Calculated properties

When indium gallium aluminum phosphide (In₂GaAlP₄) in Pc, no. 7 is calculated with r2SCAN+rVV10, the cell volume is 363.0 Å³, the number of formula units Z is 2 and the volume per atom is 22.69 Å³.
We ran DFT-PBEsol on nickel phosphide (Ni₃P₂) in P4̄m2, no. 115 and found that its cell volume is 59.28 Å³, its number of atoms in the cell is 5 and its volume per atom is 11.86 Å³.